formula, symmetry, system, method, remark, result
rhombohedral ordered Cd0.5Zn0.5Te, R3m, "point defect N_Te, under growth conditions most conducive to the defect, on the 3a site at (0, 0, 0.62)", r2SCAN+rVV10 with HSE06 band edges, -, defect formation energy at mid-gap 2.02 eV
tetragonal AgAuCu6Zn4, I4/mmm, -, DFT-PBEsol, -, E_form -0.07 eV/atom
Ga2Ge2O7, P21/c, "(010) surface, 4.9 Å film", hybrid DFT (HSE06), -, mean NN distance 1.795 Å; slab thickness between the outermost nuclei 3.948 Å; shortest interatomic distance 1.742 Å
trigonal CdIn15Se16, P3m1, -, rVV10, "doubtful: the moment doesn't fit the electron count, so bands are partly filled on this k-mesh", maximum spin magnetic moment on a single atom 0.035 μ_B
cubic AlFeMnTi, F-43m, -, DFT (r2SCAN), -, incompressibility 112 GPa
R-3c PrAlO3(0001) on P63/mmc WS2(0001), -, -, r2SCAN+rVV10, -, work of separation 0.39 J/m2; smallest cross-interface atomic separation 2.87 Å; interfacial dipole 0.01 eV
triclinic B4BaHfLa2O12, P-1, -, DFT (r2SCAN), -, calculated band-gap energy 4.89 eV
MgHgSe2, P-4m2, Hg vacancy, hybrid DFT (HSE06), further charges may be stable, (0/2+) charge transition level above the VBM 0.51 eV; (0/2+) charge transition level below the CBM 1.00 eV; (2−/0) charge transition level above the VBM 0.87 eV; (2−/0) charge transition level below the CBM 0.64 eV